- cubic AgTi₄Te₈ (silver titanium telluride) [F4̄3m]: r2SCAN+rVV10 unit cell volume 1459 Å³, number of formula units Z 4